rMGGAC gives GaAl5N3As3 (P3m1) (in the GaAl5N3P3 lattice) a density of states within about 0.4 eV of the Fermi level of 0.051 states/eV per atom.
PBEsol gives Mg4Hf3ZrNi8 (I4/mmm) a density of states within about 0.4 eV of the Fermi level of 0.714 states/eV per atom and an energy of mixing from MgZrNi2 and MgHfNi2 in the P4/mmm structure of 0.419 meV/atom.
r2SCAN gives CdRu2P (Cmcm) a density of states within about 0.4 eV of the Fermi level of 0.624 states/eV per atom.
vdW-DF3-opt1 gives Y5InAl2 (Fmmm) a density of states within about 0.4 eV of the Fermi level of 1.161 states/eV per atom.
LDA predicts that RuPd3Si3Ge (Pm) has a density of states within about 0.4 eV of the Fermi level of 0.299 states/eV per atom.
r2SCAN gives Al replacing vanadium (Al(V)) in 1T-vanadium disulfide (P-3m1) (sublattice concentration 1/9) a density of states within about 0.4 eV of the Fermi level of 0.450 states/eV per atom, a spin polarisation near the Fermi level of 68.11 %, a net spin moment of the cell of 7.165 μB and a largest spin moment on one atom of 1.123 μB.
HSE03 predicts that S substituting for N (next to 6 Ti) in HfTi2N3 (P4/nmm) (1 in 24) has a density of states within about 0.4 eV of the Fermi level of 0.326 states/eV per atom.
PBEsol gives Hf substituting for Ni in LaNiO3 (R-3c) (25% Hf) a density of states within about 0.4 eV of the Fermi level of 0.247 states/eV per atom, a spin polarisation near the Fermi level of 2.42 %, a net spin moment of the cell of 3.434 μB and a largest spin moment on one atom of 1.054 μB.
rev-vdW-DF2 predicts that NbRu5CoAl5 (I-4m2) (at 3 GPa) has a density of states within about 0.4 eV of the Fermi level of 0.574 states/eV per atom.
WC predicts that Ti replacing Nb (TiNb) (site 3 of 5) in TaNb12Sb3 (Pmmm) (doped with 8.33% titanium) has a density of states within about 0.4 eV of the Fermi level of 0.869 states/eV per atom.
r2SCAN+D3(BJ) predicts that a neutral vacancy on the S sublattice (VS) (next to 2 Mo and 1 Nb) in NbMoS2Se2 (Pmm2) (24-atom simulation cell) has a density of states within about 0.4 eV of the Fermi level of 0.446 states/eV per atom.
r2SCAN+rVV10 predicts that V4SeTe7 (P3m1) has a density of states within about 0.4 eV of the Fermi level of 0.298 states/eV per atom, a spin polarisation near the Fermi level of 38.95 % and a largest spin moment on one atom of 1.290 μB.
MS1 predicts that Y6As2SbBi3 (C2/m) (-3% axial strain in the [100] direction) has a density of states within about 0.4 eV of the Fermi level of 0.148 states/eV per atom.
HISS predicts that Hf replacing Pu (HfPu) in PuZn2 (Fd-3m) (sublattice concentration 1/8) has a density of states within about 0.4 eV of the Fermi level of 0.490 states/eV per atom, a spin polarisation near the Fermi level of 20.09 %, a net spin moment of the cell of 39.32 μB and a largest spin moment on one atom of 5.364 μB.
GAM predicts that Mn replacing Co (MnCo) in U2Co2Al (P4/mbm) (sublattice concentration 1/12) has a density of states within about 0.4 eV of the Fermi level of 2.396 states/eV per atom.
r2SCAN predicts that neutral antisite Pt on the Rh sublattice (PtRh) in PtRh2S4 (I4_1/amd) (28-atom simulation cell) has a density of states within about 0.4 eV of the Fermi level of 0.497 states/eV per atom.
r2SCAN predicts that As replacing S (AsS) in CoRh2S4 (Fd-3m) (doped with 12.5% arsenic) has a density of states within about 0.4 eV of the Fermi level of 0.571 states/eV per atom.
rev-vdW-DF2 predicts that Ge4S5Te3 (P3m1) has a density of states within about 0.4 eV of the Fermi level of 0.388 states/eV per atom.
HSE06 gives L12-ordered CoPt3 a density of states within about 0.4 eV of the Fermi level of 0.517 states/eV per atom, a spin polarisation near the Fermi level of 1.09 % and a largest spin moment on one atom of 2.468 μB. In the lab, CoPt3 (Pm-3m) shows an ordered moment of 1.64 μB (Cu3Au type, for Co, atomically ordered).
HSE06 gives La substituting for Ca (site 2 of 3) in SrCa6Mg2 (P4/mmm) (1 in 24) a density of states within about 0.4 eV of the Fermi level of 0.887 states/eV per atom.
r2SCAN predicts that Ti replacing Sc (TiSc) (site 1 of 3) in MgSc3Pt2 (Pmc2_1) (sublattice concentration 1/12) has a density of states within about 0.4 eV of the Fermi level of 0.757 states/eV per atom.
MS1 gives ZrNbC2 (P-3m1) a density of states within about 0.4 eV of the Fermi level of 0.265 states/eV per atom.
HISS gives a neutral vacancy on the Se sublattice (VSe) (site 1 of 2) in ScSe (scandium monoselenide) (P6_3/mmc) (32-atom simulation cell) a density of states within about 0.4 eV of the Fermi level of 0.382 states/eV per atom.
PBEsol predicts that Li replacing Mg (LiMg) in Ca4MgAu (F-43m) (sublattice concentration 1/4) has a density of states within about 0.4 eV of the Fermi level of 0.935 states/eV per atom.
N12 predicts that Y2PtNiC (P4/mmm) has a density of states within about 0.4 eV of the Fermi level of 0.507 states/eV per atom.
rev-vdW-DF2 predicts that 4Hb-TaS2 (P63/mmc) (+1.5% biaxial strain in the (0001) plane, other dimensions held) has a density of states within about 0.4 eV of the Fermi level of 0.546 states/eV per atom, an energy relative to the unstrained cell of 6.215 meV/atom and a mean in-plane stress, positive in tension of 3.473 GPa.
rev-vdW-DF2 gives TiMoGe (Pnma) a density of states within about 0.4 eV of the Fermi level of 0.565 states/eV per atom.
LDA+U predicts that U3ReO12 (Im-3m) (remark: doubtful) has a density of states within about 0.4 eV of the Fermi level of 0.317 states/eV per atom and a spin polarisation near the Fermi level of 54.87 %.
PBEsol gives Ti6TlInN2 (P4/mmm) (1:1 superlattice) a density of states within about 0.4 eV of the Fermi level of 1.094 states/eV per atom.
r2SCAN+rVV10 predicts that Sc substituting for Cr (12-fold site) in Cr23C6 (Fm-3m) (1 in 23) has a density of states within about 0.4 eV of the Fermi level of 0.795 states/eV per atom.
r2SCAN predicts that a neutral vacancy on the Sb sublattice (VSb) in Zr6IrSb2 (P31m) (27-atom simulation cell) has a density of states within about 0.4 eV of the Fermi level of 0.877 states/eV per atom.
r2SCAN gives Ti substituting for Ta in TaNbCAs (P63mc) (1 in 8) a density of states within about 0.4 eV of the Fermi level of 0.311 states/eV per atom.